Calculated properties

With GFN1-xTB (tight binding), we obtain for In4As3P (Cm, #8) a unit cell volume of 442.1 Å³ and a number of formula units Z of 2.
Calculations on Ni2NpSi2 (I4/mmm, #139) with DFT (r2SCAN) yield a cell volume V of 150.6 Å³ and a number of atoms in the cell of 10.
With hybrid DFT (HSE06), we obtain for ZrRbF5 (P4/mmm, #123) a volume of the unit cell (Z = 1) of 145.0 Å³.
With SevenNet-0 (machine-learned potential), we obtain for AlSiO3 (P-31m, #162) a cell volume (10 atoms) of 113.2 Å³.
Calculations on ZnSc6Se5 (C2/m, #12) with PET-OMat-S (machine-learned potential) yield a unit cell volume of 496.1 Å³, a number of formula units Z of 2 and a volume per atom of 20.67 Å³.
With DFT (r2SCAN), we obtain for Ir4RuCr4 (Imm2, #44) a unit-cell volume (Z = 2) of 234.0 Å³.
With PET-OMAD-S (machine-learned potential), we obtain for PtZrSi (Pnma, #62) a conventional cell volume (12 atoms) of 192.6 Å³ and a volume per atom of 16.05 Å³.
With r2SCAN+D3(BJ), we obtain for Sn2PtPdS8 (P-1, #2) a unit-cell volume of 248.3 Å³ and a number of atoms in the cell of 12.